{"compound": "SrFe2P4O14", "space_group": "P-1", "system": "(001) face, outermost layer half a plane of SrFe, subsurface O", "method": "r2SCAN+U", "outward relaxation of surface Sr atoms relative to the slab center [Å]": -0.17, "outward relaxation of surface Fe atoms relative to the slab center [Å]": -1.39}
{"compound": "MoSi", "space_group": "P4/nmm", "system": "(100) surface, ending in half a plane of MoSi over MoSi", "method": "r²SCAN", "outward relaxation of surface Mo atoms relative to the slab center [Å]": -0.20, "outward relaxation of surface Si atoms relative to the slab center [Å]": -0.15}
{"compound": "double perovskite NdSr2SbO6", "system": "(010) face, outermost layer O, subsurface O and SrO", "method": "r²SCAN", "outward relaxation of surface O atoms relative to the slab center [Å]": -0.41}
{"compound": "TcCs2F6", "space_group": "P-3m1", "system": "(10-10) face, outermost layer Cs, subsurface F", "method": "r²SCAN", "outward relaxation of surface Cs atoms relative to the slab center [Å]": -0.16}